Sn$_{2}$(SO$_{4}$)$_{3}$ [R$\bar{3}$] by r2SCAN+rVV10 -> enthalpy of formation -1.50 eV per atom
CaCrMnP2 [I-4m2] by TM -> enthalpy of formation -0.75 eV per atom